Simulation summary

## Zr2Ir3In2 (space group #166)
PBEsol results
lowest q = 0 optical phonon frequency ν_opt (minus sign if imaginary): 71.88 cm^-1
e-ph resistivity at 300 K (I ∥ ab): 19.16 μΩ·cm
ρ_c (phonon-limited, 300 K): 13.02 μΩ·cm
electron-phonon coupling parameter: 0.207
300 K electron mean free path: 13.67 nm

## Ag2HgSnS3Se (space group #8)
PBE0-1/3 results
theoretical direct band gap: 1.998 eV